Simulation summary

With r2SCAN, we obtain for triclinic In3C2 (P-1) a unit cell volume of 1630 Å³ and a number of formula units Z of 16.
Calculations on trigonal Co8RuIr (P3m1) with SevenNet-0 (machine-learned potential) yield a unit cell volume of 117.8 Å³ and a number of formula units Z of 1.
With PBEsol, we obtain for tetragonal KNi2As2 (I4/mmm) a unit cell volume (10 atoms) of 192.3 Å³ and a volume per atom of 19.23 Å³.
With SevenNet-l3i5 (machine-learned potential), we obtain for orthorhombic Cs2Mn4Se3S (Amm2) (remark: not the ground state; doubtful: it relaxed to a cell whose proportions differ from the given one's by over 8%) a unit cell volume (20 atoms) of 494.9 Å³.
Calculations on orthorhombic BaGdO3 (Imma) with r2SCAN yield a unit cell volume of 334.6 Å³ and a number of atoms in the cell of 20.
With r²SCAN+SOC, we obtain for monoclinic SrNi3ZnAl (P2/m) a unit cell volume of 94.11 Å³ and a number of formula units Z of 1.
Calculations on RbHf5Ti2N8 (P-6m2) with r2SCAN yield a unit cell volume (Z = 1) of 193.8 Å³ and a volume per atom of 12.11 Å³.
With r2SCAN, we obtain for tetragonal Pr2Zn7Al (P-4m2) a unit cell volume (10 atoms) of 189.0 Å³ and a volume per atom of 18.90 Å³.
Calculations on rhombohedral AgInTcCl6 (R3) with optB88-vdW yield a unit cell volume (hexagonal axes) of 643.6 Å³ and a number of formula units Z of 3.
Calculations on rhombohedral Mn4PuS8 (R-3m) with r2SCAN yield a unit cell volume (hexagonal axes, 39 atoms) of 839.7 Å³.
Calculations on hexagonal TaMnGe (P-62m) with PET-OMat-S (machine-learned potential) yield a unit cell volume (9 atoms) of 131.5 Å³ and a volume per atom of 14.61 Å³.
With r²SCAN+D3(BJ), we obtain for monoclinic AsPTe3 (C2/m) a unit cell volume (20 atoms) of 541.2 Å³.
Calculations on tetragonal LaFeP (P4/nmm) with r²SCAN+rVV10 yield a unit cell volume of 122.5 Å³ and a number of atoms in the cell of 6.
Calculations on orthorhombic Cd3SeTe2 (Immm) with PET-OMAD-S (machine-learned potential) yield a unit cell volume of 306.0 Å³ and a number of atoms in the cell of 12.
Calculations on orthorhombic ScGe2NbO6 (Amm2) with PBEsol yield a unit cell volume of 267.1 Å³ and a number of formula units Z of 2.
With r²SCAN+rVV10, we obtain for monoclinic boric oxide (C2/c) a unit cell volume of 190.4 Å³ and a number of formula units Z of 4.